Formula, Space group, Theory, Refractive index at long wavelengths, Electronic permittivity, Refractive index at 589 nm, Birefringence at long wavelengths, Birefringence at 589 nm, Abbe number
Dy3 F1 O12 Se4, P63mc, r²SCAN shifted to the HSE06 gap, 1.78, 3.15, 1.80, 0.005, 0.007, 44
C9H17NO2, P-1, r²SCAN+rVV10 shifted to the HSE06 gap, 1.58, 2.49, 1.59, 0.063, 0.068, 66